Task: estimate the vdW-DF2 result for hexagonal Pt₂B [P6₃/mmc].
Answer: total magnetic moment 0.00 μB per formula unit

Task: estimate the rev-vdW-DF2 result for orthorhombic ScSe₃ [Cmcm].
Answer: total magnetic moment 0.00 μB per formula unit

Q: What does r²SCAN give for Pd5GaBi [P4/mmm]?
A: The total magnetic moment is 0.00 μB per formula unit.

Q: What does GGA-PBEsol give for orthorhombic MnSnPb [Ima2] (remark: another spin order may be lower)?
A: The total magnetic moment is 2.52 μB per formula unit.

Task: estimate the GGA-PBE result for cubic ZnCo₃C [Pm3̄m] (remark: other calculations of this phase find no net moment).
Answer: total magnetic moment 1.06 μB per formula unit

Task: estimate the r²SCAN+rVV10 result for tetragonal RbIF₄ [I4/mcm].
Answer: total magnetic moment 0.00 μB per formula unit

Task: estimate the GGA-PBEsol result for austenitic Ni₂MnGa.
Answer: total magnetic moment 3.98 μB per formula unit

Task: estimate the r²SCAN result for tetragonal ZnIBr [I4̄2d].
Answer: total magnetic moment 0.00 μB per formula unit

Q: What does PBE+U give for yttrium iron garnet (Y₃Fe₅O₁₂)?
A: The total magnetic moment is 5.0 μB per formula unit.

Q: What does LDA (VWN) give for tetragonal TiNbCo₄Ag₂ [P4̄m2] (remark: another spin order may be lower)?
A: The total magnetic moment is 0.55 μB per formula unit.

Q: What does r²SCAN give for tetragonal La₂VCrO₆ [P4/mmm] (remark: another spin order may be lower)?
A: The total magnetic moment is 5.0 μB per formula unit.

Task: estimate the r²SCAN+rVV10 result for monoclinic Ca₆As₂N [P2₁/c].
Answer: total magnetic moment 1.00 μB per formula unit